Simulation summary

Calculations on silver tungsten sulfide (Ag2WS4) [P-42m] with r2SCAN+rVV10 yield an avg. Bader charge (Ag) of 0.42 e, an avg. Bader charge (W) of 1.73 e and an avg. Bader charge (S) of -0.64 e.

Calculations on the (101) surface of Sc-Ni-Ga compound Sc3Ni2Ga [P4/mmm] (12.0 Å film) with HSE06 (remark: doubtful: it includes the strain energy of another functional's geometry) yield a surface energy γ of 1.6 J/m2.

Calculations on Vac_Zn in mercury zinc sulfide (HgZn2S3) [Fdd2] (site 8a at 0 0 0.5, in the growth that favours it most) with r2SCAN with HSE06 band edges (remark: further charges may be stable) yield a defect formation energy ΔHD,q (q = +4, EF = EV) of 1.07 eV, a defect formation energy ΔHD,q (q = +2, EF = EV) of 1.10 eV, a defect formation energy ΔHD,q (q = +1, EF = EV) of 1.96 eV, a defect formation energy ΔHD,q (q = 0, EF = EV) of 2.09 eV and a defect formation energy ΔHD,q (q = -2, EF = EV) of 3.56 eV.

Calculations on the Ni-Rh-Pt compound NiRh4Pt5 [Pmmm] with r2SCAN yield a heat of formation of 0.0 eV/atom.

With r2SCAN, we obtain for BaMo2O4(PO4)2 [P21/c] (at 600 K) a phonon frequency at 50% of cumulative κ_lat (grain size 100 nm) of 65 1/cm and a phonon frequency at 90% of cumulative κ_lat (grain size 100 nm) of 338 1/cm.

Calculations on SrYAgTe2S [Cmcm] with r2SCAN+rVV10 shifted to the HSE06 gap yield a long-wavelength index of refraction of 2.74, an electronic part of the relative permittivity (εel) of 7.52, a refractive index at a wavelength of 589 nm of 3.14, a zero-frequency electronic birefringence Δn(0) of 0.114, a birefringence Δn at 589 nm of 0.345 and a direct absorption onset at α = 1 μm⁻¹ of 2.14 eV.

Calculations on yttrium magnesium selenide (Y4MgSe7) [Cm] with r2SCAN + spin-orbit coupling (remark: The undoped crystal's own electrons and holes change the coefficient by 10 μV/K or more up to 10¹⁸ per cm³ at 900 K, and the second set's often at heavier doping and lower temperature too. Those values hang on the gap, and on giving electrons and holes the same relaxation time. r2SCAN usually makes a gap too narrow. HSE06 gives these bands a gap of 1.31 eV) yield an intrinsic Seebeck coefficient at 600 K with DOS scattering of -39 uV/K and an intrinsic Seebeck coefficient at 900 K with DOS scattering of -110 uV/K.

Calculations on Mn2Pt10AsP [I4/mmm] (spins ferromagnetic) with HSE06 yield a heat of formation of -0.6 eV/atom.

Calculations on K3B6O10Cl [R3m] with revPBE yield a calculated smallest direct band-gap energy Eg,dir of 5.53 eV.

With PBEsol, we obtain for the Nb-Pd-Pt compound Nb6PdPt [Pm-3] (remark: doubtful) a N(E) within ~0.2 eV of EF of 1.177 states/eV per atom.

Calculations on In2GaSb3 [Imm2] with vdW-DF3-opt2 yield a heat of formation of -0.1 eV/atom.

With r2SCAN+rVV10 with HSE06 band edges, we obtain for a M'-GdTaO4(001)/SiO2(001) (P43212) stack (remark: 4f levels left out) a ΔEv (GdTaO4 relative to SiO2) of 0.586 eV and a ΔEc (GdTaO4 relative to SiO2) of -1.40 eV.